Calculations on ordered Cd₀.₅Zn₀.₅Te [No. 115] (temperature: 300, bands: hse06, carriers: electrons, doping: 19) with phonons at Γ and the response to a field (r²SCAN+rVV10) yield a static dielectric constant used in AMSET of 10.5 and an effective POP energy of 22 meV.
With phonons at Γ and the response to a field (r²SCAN), we obtain for Ba₂ZnS₃ [No. 62] (temperature: 300, bands: hse06, carriers: holes, doping: 19) a static dielectric constant used in AMSET of 12.7 and an effective POP energy of 31 meV.
With phonons at Γ and the response to a field (r²SCAN), we obtain for zinc-blende CdTe [F-43m] (temperature: 300, bands: hse06, carriers: electrons, doping: 19) a static dielectric constant used in AMSET of 10.7 and an effective POP energy of 20 meV.
With phonons at Γ and the response to a field (r²SCAN), we obtain for β-gallium nitride (temperature: 300, bands: hse06, carriers: electrons, doping: 19) a static dielectric constant used in AMSET of 9.9 and an effective POP energy of 91 meV.